DFT results

r²SCAN run on Ni6Ge6P (Pmn2_1) finished: volume of the unit cell (26 atoms) = 363.2 Å³
PET-MAD-S 1.6+D3(BJ) (machine-learned potential) run on zinc-blende HgSe (F-43m) finished: volume of the unit cell (Z = 4) = 234.3 Å³, volume per atom = 29.29 Å³